Calculated properties

LuScGe2 in Amm2
functional: TPSS
cell volume V: 152.4 Å³
number of formula units Z: 2